Computed values

| Compound | Symmetry | System | Method | Remark | Result |
|---|---|---|---|---|---|
| Sc2TeS2 | Immm, #71 | at 300 K | r2SCAN+rVV10 | - | median phonon MFP for thermal transport 28 nm; thermal-conductivity-weighted median phonon group velocity 2.7 km/s; thermal-conductivity-weighted median phonon lifetime 12 ps |
| SrMg2Cu2 | I4/mmm, #139 | - | DFT (r2SCAN) | - | ρλ along the worst axis 12.3 ×10⁻¹⁶ Ω m² |
| Mg2NbO3 | C2/m | - | vdW-DF-C09 | doubtful: a missing or small moment may come from starting with too little spin, or none | computed band gap 0.00 eV |
| Au6InAl3 | P2_1/m, #11 | - | DFT (r2SCAN) | - | ρλ along the worst axis 22.9 ×10⁻¹⁶ Ω m² |
| CaRuAl4 | Pmma | - | DFT (r2SCAN) | - | plasma frequency 3.95 eV; r.m.s. Fermi speed 4.95 ×10⁵ m/s; interconnect figure of merit ρλ 16.8 ×10⁻¹⁶ Ω m²; plasma frequency along the direction where it is lowest 2.47 eV; maximum plasma frequency 4.87 eV; ρ_0λ along the best axis 11.4 ×10⁻¹⁶ Ω m² |
| PdTe2 | P-3m1 | - | optB86b-vdW | - | total magnetic moment per atom 0.00 μ_B/atom |
| Zn2SnSiN4 | Pmn2_1, #31 | - | DFT (r2SCAN) | - | pressure derivative of the band gap 28.0 meV/GPa; computed slope of E_g versus the natural logarithm of volume -5.09 eV; computed logarithmic volume derivative of the minimum direct bandgap -5.09 eV; bulk modulus −V(∂P/∂V) 182 GPa |
| LiZn2AlO4 | I-42m, #121 | - | DFT (PBEsol) | - | formation energy per atom -2.13 eV per atom |